Calculated properties

K₂ThAs₂O₈ (P2₁/c) / DFT (r2SCAN) / energy spacing of the two uppermost valence bands 0.00 eV
C₂₄H₃₆N₂O₆ (P1̄) / r2SCAN+rVV10 / energy spacing of the two uppermost valence bands 0.28 eV
ZnTiSb2O6 (Pm) / DFT (r2SCAN) / energy spacing of the two uppermost valence bands 0.00 eV
C₁₀H₁₆O (P2₁) / r2SCAN+rVV10 / energy spacing of the two uppermost valence bands 0.00 eV
LaLiK₂Br₆ (P2₁/c) / r2SCAN+rVV10 / energy spacing of the two uppermost valence bands 0.00 eV
Bi₂RhCoHf₂ (Pm) / DFT (r2SCAN) / energy spacing of the two uppermost valence bands 0.00 eV
FrInH4 (I41/amd) / DFT (r2SCAN) / energy spacing of the two uppermost valence bands 0.27 eV
HgNaKSe₂ (P2/c) / r2SCAN+rVV10 / energy spacing of the two uppermost valence bands 0.18 eV